DFT results

- PbGePo2 in #160: r2SCAN+rVV10 B0 35 GPa